First-principles data

Hf₅Ru₄Ag (space group P4/mmm, #123), 99Ru Mössbauer spectrum by DFT-r2SCAN -> site-averaged isomer shift δIS (rel. to Ru metal) -0.06 mm/s